{"formula": "InBi₂S₄F", "sg": "C2/m, #12", "xc": "r2SCAN+rVV10", "energy above hull [meV/atom]": 65, "cohesive energy [eV/atom]": 3.48, "density [g/cm³]": 6.60, "formation energy with spin-orbit coupling [eV/atom]": -0.778}
{"formula": "TmTbS₂Br₂", "sg": "Pmm2, #25", "xc": "r2SCAN+rVV10", "remark": "4f levels left out", "energy above hull [meV/atom]": 11, "density [g/cm³]": 5.34}